With HISS, we obtain for LaFeO3 (R-3c) (remark: other calculations of this phase find no net moment) a net magnetic moment of 5.0 μB/formula unit.
With r2SCAN+rVV10, we obtain for PdMgCsF$_5$ (Cmcm, #63) a net moment per formula unit of 0.00 μB.